Computed values

DFT (r2SCAN) gives Au2Zn8In (space group C2/m, No. 12) a Zn–Zn nearest-neighbor distance of 2.44 Å, an Au–Zn nearest-neighbor distance of 2.55 Å and a Zn–In nearest-neighbor distance of 2.78 Å.